According to r²SCAN, the protactinium ruthenium phosphide PaRuP (P-6m2, #187) has a N(EF) of 0.48 per eV per atom.
At the r²SCAN level, MgAuZn11 (C2/m) shows a N(EF) of 0.28 per eV per atom.
At the r²SCAN level, the Ca-La-Zn-Sn compound CaLaZnSn (F-43m, #216) shows a N(EF) of 0.76 per eV per atom.
According to r²SCAN, the Au-Zr-Ga compound Au2ZrGa (I4/mmm, #139) has a N(EF) of 0.46 per eV per atom.
According to r²SCAN, B2 CaHg has a N(EF) of 0.54 per eV per atom.
At the r²SCAN level, the La-In-Bi compound La6InBi (P4/mmm, #123) shows a N(EF) of 1.21 per eV per atom.
At the r²SCAN level, Sc2Ni3Ru (R-3m) shows a N(EF) of 0.87 per eV per atom.
At the r²SCAN level, the Sr-In compound SrIn7 (Fm-3m, #225) shows a N(EF) of 0.53 per eV per atom.
At the r²SCAN level, KAu5 (P6/mmm) shows a N(EF) of 0.22 per eV per atom.
According to r²SCAN, the lanthanum nickel antimonide La2Ni9Sb (Cmmm, #65) has a N(EF) of 0.65 per eV per atom.
According to r²SCAN, the Ba-Au-Zn compound Ba5Au2Zn (I4/mcm, #140) has a N(EF) of 0.81 per eV per atom.
At the r²SCAN level, FeRuAlSi (F-43m) shows a N(EF) of 0.59 per eV per atom.
According to r²SCAN, the zirconium manganese cobalt phosphide ZrMnCoP2 (I-4m2, #119) has a N(EF) of 0.48 per eV per atom.
At the r²SCAN level, the lutetium thallium carbide Lu2TlC (P6_3/mmc, #194) shows a N(EF) of 0.38 per eV per atom.
According to r²SCAN+rVV10, the Sr-Rh-Ag-Bi compound Sr2Rh3AgBi4 (P-4m2, #115) has a N(EF) of 0.66 per eV per atom.
According to r²SCAN+rVV10, the palladium telluride PdTe2 (Cmc2_1, #36) has a N(EF) of 0.45 per eV per atom.
According to r²SCAN, Fe3Al9Si (P63/mmc) has a N(EF) of 0.41 per eV per atom.
According to r²SCAN, HfZrGeC (P-6m2) has a N(EF) of 0.35 per eV per atom.
At the r²SCAN level, the Y-Pt-Zn-In compound Y3Pt2ZnIn3 (P-62m, #189) shows a N(EF) of 0.37 per eV per atom.
According to r²SCAN, Ta2WFe (Fm-3m) has a N(EF) of 0.58 per eV per atom.
At the r²SCAN level, FeNiGaAl (F-43m) shows a N(EF) of 0.44 per eV per atom.
According to r²SCAN, the Fe-Pt compound Fe2Pt (Immm, #71) has a N(EF) of 0.55 per eV per atom.
According to r²SCAN, Y8C3OS3 (R-3m, #166) has a N(EF) of 0.32 per eV per atom.
According to r²SCAN, the lead yttrium oxide PbY2O2 (I4/mmm, #139) has a N(EF) of 0.24 per eV per atom.
At the r²SCAN level, the Ti-W-Zn compound TiWZn (P4/nmm, #129) shows a N(EF) of 0.68 per eV per atom.
According to r²SCAN, the potassium sodium osmium oxide K3NaOs2O9 (P6_3/mmc, #194) has a N(EF) of 0.13 per eV per atom.
At the r²SCAN level, the La-Ni-Au compound La5Ni2Au5 (C2/m, #12) shows a N(EF) of 0.64 per eV per atom.
According to r²SCAN, the lanthanum copper silicide LaCu4Si3 (P4/mmm, #123) has a N(EF) of 0.35 per eV per atom.
At the r²SCAN level, the Fe-Pt-Cu compound FePt5Cu4 (P4/mmm, #123) shows a N(EF) of 0.58 per eV per atom.
At the r²SCAN level, Pd2ZrIn (Fm-3m) shows a N(EF) of 0.65 per eV per atom.
At the r²SCAN+rVV10 level, the thallium manganese chromium telluride Tl2MnCr2Te6 (C2/m, #12) shows a N(EF) of 0.36 per eV per atom.
At the r²SCAN level, the Ca-Mg-In compound CaMg15In4 (P4/mmm, #123) shows a N(EF) of 0.45 per eV per atom.